DFT results

As1 O1 Pu1 Se2 (Pccm); r2SCAN meta-GGA; sizes of spin moments (with spin-orbit coupling, Pu): 3.98 μB; net spin moment (with spin-orbit coupling): 4.44 μB per formula unit
BaTeSe3 (Pnma), (100) surface, ending in Te over 3 Se, from the bulk band edges; r2SCAN+rVV10; surface ionization energy: 4.8 eV